First-principles data

Cu$_{12}$As$_4$S$_{13}$ (I$\bar{4}$3m, cubic), one arsenic and one copper atom with their lattice sites swapped, charge: 0 by DFT-r2SCAN (remark: ends as another defect, in which an exchanged atom lies far from the site that it was given) -> swap energy ΔE$_{swap}$ for two nearby atoms 1.07 eV
BaSr$_2$GaO$_4$F (I4/mcm, tetragonal), one barium and one strontium atom with their lattice sites swapped, charge: 0 by DFT-r2SCAN -> swap energy ΔE$_{swap}$ for two nearby atoms 0.84 eV
L12 TiAl3 (Pm-3m), Al and Ti on each other's sites, charge: 0 by DFT-r2SCAN -> swap energy ΔE$_{swap}$ for two nearby atoms 1.45 eV
ScZrN$_2$ (P4/mmm, tetragonal), one scandium and one zirconium atom with their lattice sites swapped, charge: 0 by DFT-r2SCAN -> swap energy ΔE$_{swap}$ for two nearby atoms 0.11 eV
CaWO$_4$ (I4$_1$/a, tetragonal), one calcium and one tungsten atom with their lattice sites swapped, charge: 0 by DFT-r2SCAN (remark: ends as another defect, in which an exchanged atom lies far from the site that it was given) -> swap energy ΔE$_{swap}$ for two nearby atoms 5.26 eV
Ca$_4$Nb$_2$O$_9$ (P2$_1$/c, monoclinic), one calcium and one niobium atom with their lattice sites swapped, charge: 0 by DFT-r2SCAN -> swap energy ΔE$_{swap}$ for two nearby atoms 2.04 eV
Ba$_2$CuGa$_3$Al$_4$ (P$\bar{4}$m2, tetragonal), one copper and one gallium atom with their lattice sites swapped, charge: 0 by DFT-r2SCAN -> swap energy ΔE$_{swap}$ for two nearby atoms -0.19 eV
Ta$_6$C$_3$N (R3, rhombohedral), one carbon and one nitrogen atom with their lattice sites swapped, charge: 0 by DFT-r2SCAN -> swap energy ΔE$_{swap}$ for two nearby atoms 0.01 eV
NaIr$_2$P$_2$ (I4/mmm, tetragonal), one iridium and one sodium atom with their lattice sites swapped, charge: 0 by DFT-r2SCAN (remark: ends as another defect, in which an exchanged atom lies far from the site that it was given) -> swap energy ΔE$_{swap}$ for two nearby atoms 4.46 eV